Computed values

Crystal & Theory & Remark & Drude ħω_p (rms average over x, y and z) [eV] & ρ_0λ averaged over transport directions [10⁻¹⁶ Ω m²] \\
\hline
CsCl-type SrCd & GGA-PBEsol & doubtful: the differences between the cells may be largely numerical noise or rounding & 4.852 & 14.75 \\